Computed values

Calculations on SrYAuSe3 in P21/m with r2SCAN+rVV10 yield an energy above the convex hull of 44 meV atom⁻¹, a crystal binding energy relative to isolated atoms of 4.73 eV atom⁻¹, a ρ_calc of 6.60 g cm⁻³ and a ΔEf with SOC of -1.695 eV atom⁻¹. With r2SCAN+rVV10, we obtain for SbTe2 in P-3m1 a ΔEf of -0.04 eV atom⁻¹. Calculations on SrScGa in #129 with PET-OMAD-S (machine-learned potential) yield a mean atomic volume of 27.6 Å3/atom. Calculations on kurgantaite SrCaB₅O₉Cl·H₂O with r²SCAN (remark: without LO-TO splitting) yield a top zone-centre optical mode of 3490 cm^-1.